First-principles data

r²SCAN+rVV10 run on Fr2NaAcI6 (Fm-3m) finished: E_hull = 48 meV per atom, D_calc = 4.91 g/cc, spin-orbit-corrected formation energy per atom = -1.685 eV atom⁻¹
r²SCAN, of the electrons alone, at long wavelengths run on rhombohedral ordered Mg₀.₅Hg₀.₅O (R3̄m) finished: refr. index = 2.199, birefringence magnitude = 0.261